Calculated properties

Compound & Symmetry & Method & Result \\
\hline
BeZnTe2 & P3m1 & r²SCAN & unit cell volume 102.4 Å³; number of atoms in the cell 4 \\
Ca4PdAu & C2/c & r²SCAN & cell volume V (Z = 4) 704.9 Å³; volume per atom 29.37 Å³ \\
hexagonal Mo₄AlGeC₂ & P6̄m2 & r2SCAN+SOC & cell volume V (8 atoms) 106.2 Å³; volume per atom 13.27 Å³ \\
monoclinic Au₂Ag₂Ga & C2/c & PBEsol & volume of the unit cell (Z = 4) 331.9 Å³; volume per atom 16.59 Å³ \\
AlNiCu & Imma & PBEsol & unit cell volume (Z = 4) 146.8 Å³ \\
orthorhombic Sc₆Mn₆OsGa₁₆ & Immm & PBE & conventional cell volume 957.6 Å³; number of formula units Z 2 \\
tetragonal BaCuSeF & P4/nmm & HSE06 & unit cell volume (8 atoms) 165.4 Å³ \\
tetragonal InAlTe₂ & I4/mcm & PBEsol & conventional cell volume 463.3 Å³; number of formula units Z 4; volume per atom 28.95 Å³ \\
orthorhombic Zr₂HfO₆ & Immm & PBE & unit cell volume (18 atoms) 201.4 Å³ \\
cubic Sc₄PN₃ & Pm3̄m & HISS & conventional cell volume (8 atoms) 105.7 Å³ \\
orthorhombic KScSn₂O₆ & Pmm2 & r²SCAN & volume of the unit cell 136.0 Å³; number of formula units Z 1 \\
cubic CaLaIn₄ & F4̄3m & r²SCAN & unit cell volume 650.8 Å³; number of formula units Z 4 \\